DFT results

| formula | space group | functional | plasma frequency [eV] | Fermi velocity vF (rms) [×10⁵ m/s] | electrical resistivity times electron MFP [×10⁻¹⁶ Ω m²] | smallest intraband plasma frequency [eV] | ωp,max [eV] | ρλ product along the best axis [×10⁻¹⁶ Ω m²] |
|---|---|---|---|---|---|---|---|---|
| La5Pd2Pt5 | C2/m, no. 12 | DFT (r2SCAN) | 2.92 | 3.63 | 22.8 | 2.64 | 3.14 | 20.6 |
| Ba3Pb2PaO9 | P-3m1, no. 164 | DFT (r2SCAN) | 1.75 | 3.84 | 64.7 | 0.70 | 2.09 | 46.4 |